DFT results

Calculations on Na3MgHP2O8 (space group P-1) with DFT (r2SCAN) yield an electron m* at 16° relative to [101] of 0.48 m₀, an electron m* at 19° relative to [1−1−1] of 0.50 m₀ and an electron m* at 10° relative to [110] of 0.52 m₀.

With DFT (r2SCAN), we obtain for Ca3AlP3 (space group Cmce) an electron effective mass along [010] of 0.55 m₀, an electron effective mass me* along the c direction of 0.57 m₀ and an electron effective mass along a of 0.86 m₀.

Calculations on CoF4Sn (space group C2) with r2SCAN+U yield an electron effective mass along [010] of 0.97 m₀, an electron m* at 8° relative to the c axis of 1.8 m₀ and a conduction-band effective mass 8° off the bc-plane normal of 6.2 m₀.

Calculations on C18H34Ge4S2 (space group P-1) with r2SCAN+rVV10 yield an electron effective mass along a of 2.2 m₀ and an effective mass of electrons (6° from the normal to the a–c plane) of 12 m₀.

With DFT (r2SCAN), we obtain for AcBi2O6Tl (space group R3) an electron eff. mass (ab plane) of 2.6 m₀ and an electron effective mass me* along the c direction of 4.7 m₀.

Calculations on WO3 (space group P21/c) with DFT (r2SCAN) yield an electron effective mass along [010] of 0.41 m₀, an electron effective mass perpendicular to the bc plane of 0.69 m₀ and an electron effective mass me* along the c direction of 11 m₀.

With r2SCAN+rVV10, we obtain for C24H36N2O6S2 (space group P-1) an effective electron mass at 5° to the a direction of 23 m₀.

Calculations on Br6In3K2Rb (space group C2/m) with r2SCAN+rVV10 yield an electron m* at 20° relative to [101] of 0.39 m₀, an electron effective mass along [010] of 0.40 m₀ and an electron m* at 21° relative to [10−1] of 0.66 m₀.

Calculations on Tl2BaNb2O7 (space group C2/m) with r2SCAN+rVV10 yield an electron effective mass along a of 0.43 m₀ and an electron effective mass along [010] of 0.56 m₀.

Calculations on Ni-diopside (CaNiO6Si2) with r2SCAN+U yield an electron effective mass along [010] of 23 m₀ and an electron effective mass along a of 35 m₀.

Calculations on AsCaPd (space group Pnma) with DFT (r2SCAN) yield an electron effective mass me* along the c direction of 0.23 m₀, an electron effective mass along a of 0.74 m₀ and an electron effective mass along [010] of 6.3 m₀.

Calculations on MgS4ScY (space group Imma) with DFT (r2SCAN) yield an electron effective mass along a of 0.59 m₀, an electron effective mass along [010] of 0.60 m₀ and an electron effective mass me* along the c direction of 0.65 m₀.

Calculations on C6H6ClN3 (space group P21/c) with r2SCAN+rVV10 yield an effective electron mass at 3° to the a direction of 1.6 m₀, an electron effective mass along [010] of 12 m₀ and an electron effective mass at 3° from c* of 17 m₀.

Calculations on BiNiO6Sc2 (space group R3) with r2SCAN+U yield an electron eff. mass (ab plane) of 3.5 m₀ and an electron effective mass me* along the c direction of 1.5 m₀.

With r2SCAN+rVV10, we obtain for Br5Cs3Li2 (space group Imm2) an electron effective mass along a of 0.34 m₀, an electron effective mass me* along the c direction of 0.35 m₀ and an electron effective mass along [010] of 0.35 m₀.

With r2SCAN+rVV10, we obtain for AgAl2CuTe4 (space group I-42m) an electron eff. mass (ab plane) of 0.16 m₀ and an electron effective mass me* along the c direction of 0.22 m₀.

Calculations on HIO6Ra2 (space group Cm) with DFT (r2SCAN) yield an effective electron mass at 8° to the a direction of 0.58 m₀ and a conduction-band effective mass normal to that direction of 0.56 m₀.

Calculations on CsRbSnCl4 (space group I4mm) with r2SCAN+rVV10 yield an electron eff. mass (ab plane) of 0.25 m₀ and an electron effective mass me* along the c direction of 5.7 m₀.

Calculations on Ca3Ac2PuN6 (space group C2/m) with DFT (r2SCAN) yield an electron effective mass along [010] of 3.4 m₀ and an electron effective mass along a of 6.7 m₀.

Calculations on K2Cr2UTe6 (space group C2/m) with r2SCAN+rVV10 yield an electron effective mass along a of 0.70 m₀, an electron effective mass along [010] of 0.92 m₀ and an out-of-plane (⊥ ab) electron effective mass m* of 12 m₀.

Calculations on Bi2O2S3Sr2 (space group C2/m) with DFT (r2SCAN) yield an electron effective mass along [010] of 0.19 m₀, an electron m* at 17° relative to [101] of 0.86 m₀ and an electron m* at 4° relative to [10−1] of 4.1 m₀.

Calculations on Cs2NaAlH6 (space group R-3m) with DFT (r2SCAN) yield an electron eff. mass (ab plane) of 0.41 m₀ and an electron effective mass me* along the c direction of 0.43 m₀.

Calculations on PrP5 (praseodymium pentaphosphide) (space group P21/m) with DFT (r2SCAN) yield a conduction-band effective mass 32° off the bc-plane normal of 0.34 m₀, an electron m* at 32° relative to the c axis of 0.49 m₀ and an electron effective mass along [010] of 0.95 m₀.

With r2SCAN+rVV10, we obtain for BrF2GeRb (space group P21/m) an electron effective mass along a of 0.37 m₀ and an electron effective mass along [010] of 5.8 m₀.

Calculations on C14H14BrN (space group P-1) with r2SCAN+rVV10 yield an effective electron mass at 4° to the a direction of 1.7 m₀, an effective mass of electrons (6° from the normal to the a–c plane) of 3.7 m₀ and an out-of-plane (⊥ ab) electron effective mass m* of 22 m₀.

Calculations on NaMgMnBr5 (space group C2/c) with r2SCAN+U+rVV10 yield an electron m* at 5° relative to the c axis of 0.39 m₀, a conduction-band effective mass 5° off the bc-plane normal of 0.41 m₀ and an electron effective mass along [010] of 0.43 m₀.

With DFT (r2SCAN), we obtain for La2N6PaPu (space group P21/c) a conduction-band effective mass 22° off the bc-plane normal of 2.4 m₀, an electron effective mass along [010] of 3.0 m₀ and an electron m* at 2° relative to [10−1] of 28 m₀.

Calculations on Br2Cl4In2Zr (space group C2/m) with r2SCAN+rVV10 yield a conduction-band effective mass 3° off the bc-plane normal of 1.4 m₀, an electron effective mass along [010] of 2.7 m₀ and an electron m* at 3° relative to the c axis of 3.0 m₀.

Calculations on NdNpO6Sc (space group P-31c) with DFT (r2SCAN) yield an electron eff. mass (ab plane) of 17 m₀ and an electron effective mass me* along the c direction of 28 m₀.

With DFT (r2SCAN), we obtain for In2SiO5 (space group Pnnm) an electron effective mass me* along the c direction of 0.34 m₀, an electron effective mass along [010] of 0.35 m₀ and an electron effective mass along a of 0.40 m₀.

With r2SCAN+rVV10, we obtain for Au2PaRb2Te4 (space group C2/m) an electron effective mass along [010] of 7.7 m₀.

Calculations on Ba2O4V (space group P21/c) with r2SCAN+U yield an electron effective mass along [010] of 2.5 m₀, an effective electron mass at 22° to the a direction of 15 m₀ and an electron effective mass at 22° from c* of 30 m₀.